Calculated properties

rock-salt zirconium(IV) carbide (ZrC), under 1.5 GPa / PET-OMAD-S (machine-learned potential) (remark: doubtful: the result may have an error that comes from the set-up or the analysis) / molar heat capacity at constant pressure and 300 K 38.04 J/(mol K) / absolute entropy at 298.15 K 34.40 J/(mol K) [measured: ZrC (Fm-3m) at ambient pressure: heat capacity = 38 J/(mol K), standard entropy = 33.32 J/(mol K) (298 K)]
Sc4BiSb3 (space group Pm-3m) / DFT (PBEsol) / molar heat capacity at constant pressure and 300 K 192.96 J/(mol K) / absolute entropy at 298.15 K 290.48 J/(mol K)